[HSE12s] AgAuCu₂Si₄Sr₂ (space group C222): bulk modulus K = 82 GPa
[DFT (PBEsol)] Ni₂Si₂TiZr (space group R3m): bulk modulus K = 164 GPa